Task: estimate the r²SCAN-L result for Ta2TiO6 [C2/m] (C2/m order with 67% unlike pairs).
Answer: net magnetic moment μ 0.2 Bohr magnetons per atom

Q: What does r²SCAN+U give for MnScTiO5 [P21/c]?
A: The net magnetic moment μ is 0.0 Bohr magnetons per atom.

Task: estimate the r2SCAN meta-GGA result for PdCaGe2 [Cmcm].
Answer: net magnetic moment μ 0.0 Bohr magnetons per atom

Q: What does r2SCAN meta-GGA give for AuPt2Pd [P4/nmm]?
A: The net magnetic moment μ is 0.0 Bohr magnetons per atom.

Task: estimate the r²SCAN+rVV10 result for Sc2MnRb2Se6 [C2/m].
Answer: net magnetic moment μ 0.3 Bohr magnetons per atom

Task: estimate the r²SCAN+U+rVV10 result for CoOHF [R3m].
Answer: net magnetic moment μ 0.0 Bohr magnetons per atom

Task: estimate the r2SCAN meta-GGA result for RbCoRhSe3 [P21/m].
Answer: net magnetic moment μ 0.0 Bohr magnetons per atom

Task: estimate the r2SCAN meta-GGA result for GaPdZr [P63/mmc].
Answer: net magnetic moment μ 0.0 Bohr magnetons per atom

Task: estimate the r²SCAN+U result for NiPbTeO6 [P-31c].
Answer: net magnetic moment μ 0.0 Bohr magnetons per atom

Task: estimate the r²SCAN+rVV10 result for ZrIn7Ag8Te8Se8 [C2] (remark: the magnetic order is undecided).
Answer: net magnetic moment μ 0.0 Bohr magnetons per atom

Task: estimate the r²SCAN+U result for MnSi(BO3)2 [R-3].
Answer: net magnetic moment μ 0.0 Bohr magnetons per atom

Q: What does r2SCAN meta-GGA give for KSCN [Pbcm]?
A: The net magnetic moment μ is 0.0 Bohr magnetons per atom.

Task: estimate the r2SCAN meta-GGA result for Al3Nb5C [P63/mcm].
Answer: net magnetic moment μ 0.0 Bohr magnetons per atom

Q: What does WC give for Co2GaGe [Fm-3m] (+0.75% uniaxial strain along [111])?
A: The net magnetic moment μ is 0.3 Bohr magnetons per atom.

Q: What does r2SCAN meta-GGA give for GaZnCuF6 [P-31c]?
A: The net magnetic moment μ is 0.0 Bohr magnetons per atom.

Task: estimate the r2SCAN meta-GGA result for Ag2SrF6 [P21/m].
Answer: net magnetic moment μ 0.0 Bohr magnetons per atom